First-principles data

LiMgZnMn3O8 (space group R3m, #160) | WC (remark: another spin order may be lower) | total magnetic moment per formula unit: 8.00 μB
Fe3Ni4Ga (space group P4/mmm) | DFT-r2SCAN | net magnetic moment per f.u.: 11.17 μB
Ta6NbAl (space group I212121, #24) | DFT-r2SCAN | total spin moment: 0.00 μB/formula unit
FrTlMnF5 (space group Pmmm, #47) | r2SCAN+rVV10 | net magnetic moment: 0.00 μB per formula unit